compound; symmetry; system; functional; remark; result
C7H12O10SZn; Cc; -; r²SCAN+rVV10; -; "field gradient Vzz (Zn) 3.38 ×10²¹ V/m²; field gradient's asymmetry (Zn) 0.24; quadrupole coupling size (Zn) 9.96 MHz; highest NQR line (Zn) 2.96 MHz; field gradient Vzz (S) -3.01 ×10²¹ V/m²; field gradient's asymmetry (S) 0.13"
ZrCo₃B₂; P6/mmm; -; r²SCAN; -; "width of hyperbolic range 0.00 eV; mean interband ε2 from 800 to 2500 nm 35"
Fe3Al13; R3c; -; r²SCAN; metallic, and in good metals electrons carry most of the heat; "electronic thermal conductivity by Wiedemann Franz at 300 K 3.9 W/(m K); bulk over shear modulus 1.73; longitudinal sound speed 7.71 km/s; transverse sound speed 4.40 km/s; mean sound speed 4.89 km/s; Debye temperature 600 K; minimum lattice thermal conductivity 1.6 W/(m K)"
KFeIrO₆; C2; -; r²SCAN+U; -; "electron density of states mass 11 m_e; effective density of conduction states at 300 K 9.7e+20 per cm³; distance to the next conduction band of its spin 0.01 eV; hole mass 7.3 m_e; hole density of states mass 7.2 m_e; effective density of valence states at 300 K 4.9e+20 per cm³"
BiIrSe; P2₁3; conduction electrons; r²SCAN + spin-orbit coupling; The undoped crystal's own electrons and holes change the coefficient by 10 μV/K or more up to 10¹⁸ per cm³ at 600 K and up to 10¹⁹ at 900 K, and the second set's often at heavier doping and lower temperature too. Those values hang on the gap, and on giving electrons and holes the same relaxation time. r2SCAN usually makes a gap too narrow. HSE06 gives these bands a gap of 1.00 eV; "highest power factor over relaxation time (300 K) 16 ×10¹⁰ W/(m K² s); highest power factor over relaxation time (600 K) 50 ×10¹⁰ W/(m K² s); highest power factor over relaxation time (900 K) 83 ×10¹⁰ W/(m K² s)"
Ca3Zn2Ga; P4/mmm; -; HISS; without LO-TO splitting; top optical phonon 186 cm⁻¹
LaAsO₃; P2₁/c; T = 300 K; r²SCAN; -; "median free path (heat carriers) 33 nm; median speed (heat carriers) 2.6 km/s; median lifetime (heat carriers) 12 ps"
CdPbSTe; Pmm2; -; r²SCAN0; -; calculated band gap 1.19 eV
Sc₄Rh₂PtGa; R-3m; Al(Ga), substitution level 1/4; r²SCAN+SOC; -; density of states within about 0.4 eV of the Fermi level 0.513 states/eV per atom
RbNaHg2Br6; R-3; -; LDA; -; calculated band gap 1.99 eV
YB₄ (yttrium tetraboride); P4/mbm; (101) surface plane, 6.9-Å-thick slab; PBEsol; -; density of states within about 0.2 eV of the Fermi level 0.199 states/eV per atom
Sb₂VO₅; P-1; Bi(Sb), substitution level 1/8; r²SCAN; -; "net spin moment of the cell 0.001 μB; largest spin moment on one atom 0.999 μB"
La₅SbS₄; Immm; -; r²SCAN+rVV10; -; "field gradient Vzz (Sb) -2.87 ×10²¹ V/m²; field gradient's asymmetry (Sb) 0.19; quadrupole coupling size (Sb) 37.7 MHz; highest NQR line (Sb) 11.2 MHz"
PdPt₄Ag₄; I4/mmm; -; MACE-MPA-0 (machine-learned potential); -; elastic Debye temperature 228.9 K
NaZnI3; C2/m; -; HSEsol; -; "onset of strong absorption (10 per μm) 3.895 eV; reflectance at 589 nm 12.86 %; refractive index at 589 nm 2.118; extinction coefficient at 589 nm 0.000; refractive index at 193 nm 2.625; extinction coefficient at 193 nm 1.214"
ZrZn₄; Imma; -; r²SCAN; -; "plasma frequency 3.86 eV; rms Fermi velocity 4.80 ×10⁵ m/s; resistivity times mean free path 17.8 ×10⁻¹⁶ Ω m²; lowest plasma frequency 3.55 eV; highest plasma frequency 4.13 eV; resistivity times mean free path along best axis 17.2 ×10⁻¹⁶ Ω m²"
TcP₃; Pnma; (100) surface plane, top layer P, then Tc; r²SCAN; -; outer atoms move out from slab middle (P) -0.02 Å
Zr₂VSe₄; C2/m; -; r²SCAN; -; "elastic constant (C44) 58.0 GPa; elastic constant (C55) 51.2 GPa; elastic constant (C66) 47.0 GPa; elastic constant (C15) -16.1 GPa; elastic constant (C25) 8.6 GPa; elastic constant (C35) 14.2 GPa"
Sr4GeTe5; I4; -; r²SCAN and r²SCAN+rVV10; -; "refractive indices for light polarised (across c) 2.642; refractive indices for light polarised (along c) 2.504"
Y₂AuPb; P2₁/m; -; SCAN; -; density of states within about 0.4 eV of the Fermi level 0.684 states/eV per atom
Ta₄MoCr; P4/mmm; -; r²SCAN; -; states at the Fermi level 0.82 per eV per atom
Ag₂W₂O₇ (silver ditungstate); Fd-3m; -; HSE06; -; "calculated least direct gap 0.33 eV; calculated band gap with spin-orbit coupling 0.17 eV; density 8.42 g/cm³; energy above competing phases 221 meV/atom"
NiPdAu₂; P4/mmm; -; r²SCAN; -; "permittivity at 633 nm (ε1) -11; permittivity at 633 nm (ε2) 17"
VAl5; P6322; -; r²SCAN; -; bulk modulus 104 GPa